Simulation summary

With HSE, we obtain for UAl2 [Fd-3m] (remark: other calculations of this phase find no net moment) a total spin moment per formula unit of 3.22 μB.
With r²SCAN, we obtain for rhombohedral LiInO2 [R-3m] a net moment of 0.00 μB per formula unit.
With GGA-PBEsol, we obtain for cubic CeCuBi [F-43m] a total spin moment of 0.19 μB per formula unit.
With r²SCAN+rVV10, we obtain for monoclinic InMoO4 [C2/m] a magnetic moment of 0.00 μB/formula unit.
Calculations on rhombohedral Sr4CaO5 [R-3m] with HSE yield a magnetic moment per formula unit of 0.00 μB.
Calculations on triclinic Y2CuS2Te2O14 [P-1] with HSE (remark: other calculations of this phase find no net moment) yield a magnetic moment per formula unit of 1.00 μB.
With r²SCAN+rVV10, we obtain for SrAgCuGeS4 [I-4] a magnetic moment per formula unit of 0.00 μB.
With r²SCAN, we obtain for orthorhombic YPt4 [Imma] a net moment of 0.00 μB per formula unit.
With r²SCAN, we obtain for hexagonal NbAs [P-6m2] a magnetic moment per formula unit of 0.00 μB.
With r²SCAN, we obtain for tetragonal W3ReGa [P4/nmm] a net moment of 0.00 μB/formula unit.
Calculations on orthorhombic Na2CrN2 [I2_12_12_1] with r²SCAN+rVV10 yield a net magnetic moment per formula unit of 2.0 μB.
With r²SCAN, we obtain for PbLuCuSe3 [Cmcm] a total spin moment per formula unit of 0.00 μB.
With r²SCAN, we obtain for YFeAl2 [Cmcm] a total spin moment of 2.10 μB/formula unit.
Calculations on monoclinic K2LaTh5O11N [Cm] with HSE yield a magnetic moment per formula unit of 0.00 μB.
With revTPSS, we obtain for FePdSb [P4/nmm] a net magnetic moment of 2.65 μB per formula unit.
With r²SCAN, we obtain for tetragonal Ti2AlSi2 [P4/mbm] a magnetic moment of 0.94 μB/formula unit.